As2 Ce1 O6 Rb2 [P-3m1] by r²SCAN shifted to the HSE06 gap -> absorption threshold for vertical transitions at α = 1 μm⁻¹ 3.06 eV, theoretical absorption onset relative to the band gap 0.20 eV, absorption threshold for vertical transitions at α = 10 μm⁻¹ 3.24 eV, α_dir(589 nm) 0.00 per μm, theoretical maximum power conversion efficiency of a 0.5 μm thick solar cell from direct absorption 3.7 %
Co1 O6 Po1 Ra1 [C2] by r²SCAN+U shifted to the HSE06 gap -> absorption threshold for vertical transitions at α = 1 μm⁻¹ 3.11 eV, theoretical absorption onset relative to the band gap 0.05 eV, absorption threshold for vertical transitions at α = 10 μm⁻¹ 3.51 eV, α_dir(589 nm) 0.00 per μm, theoretical maximum power conversion efficiency of a 0.5 μm thick solar cell from direct absorption 3.4 %
C16H16S2 [P21/c] by r²SCAN+rVV10 shifted to the HSE06 gap -> absorption threshold for vertical transitions at α = 1 μm⁻¹ 3.35 eV, theoretical absorption onset relative to the band gap 0.04 eV, absorption threshold for vertical transitions at α = 10 μm⁻¹ 3.55 eV, α_dir(589 nm) 0.00 per μm, theoretical maximum power conversion efficiency of a 0.5 μm thick solar cell from direct absorption 1.9 %
Na3 S8 Tm3 Zr1 [R-3m] by r²SCAN shifted to the HSE06 gap (remark: 4f levels left out) -> absorption threshold for vertical transitions at α = 1 μm⁻¹ 2.91 eV, theoretical absorption onset relative to the band gap 0.15 eV, absorption threshold for vertical transitions at α = 10 μm⁻¹ 3.51 eV, α_dir(589 nm) 0.00 per μm, theoretical maximum power conversion efficiency of a 0.5 μm thick solar cell from direct absorption 5.6 %